Calculated properties

| Formula | Space group | Case | Theory | Remark | Result |
|---|---|---|---|---|---|
| BaGa$_{2}$HfO$_{6}$ | P4/mmm | - | r2SCAN | - | cell volume per atom 11.3 Å³ per atom |
| Cu$_{3}$KTe$_{2}$ | C2/m | Cu-site Zn, site 4i at 0.09 0 0.41, in the growth that favours it most | r2SCAN with HSE06 band edges | - | formation energy with the Fermi level at midgap 1.17 eV |
| YSe on top of AlN(000$\bar{1}$) | - | - | r2SCAN with HSE06 band edges | this method failed its lab check | n-type Schottky barrier height 2.00 eV; p-type Schottky barrier height 3.61 eV |
| Sr2NbVO6 | I4/m | - | r2SCAN+U | - | electron effective mass in the ab plane 0.44 m_0 |